HSE06 run on ZnSn0.625Si0.375As2 (I-42d, tetragonal), randomly mixed alloy finished: calculated Eg^SOC = 1.12 eV
HSE06 run on ZrCdTlF7 (Cmcm, orthorhombic) finished: electronic contribution to the dielectric constant = 2.47, optical refractive index = 1.57, birefringence δ = 0.017, normal-incidence reflectance below the band gap = 0.049, electronic polarisability = 12.6 Å³ per formula unit